Simulation summary

[r2SCAN] MgB2GeO6 (space group R-3, no. 148): softest optical mode frequency at q = 0 (negative if unstable) = 273.4 cm^-1, one-third of the trace of the high-frequency dielectric tensor = 3.157, long-wavelength index of refraction (isotropic average) = 1.777, birefringence (n_e − n_o) = -0.124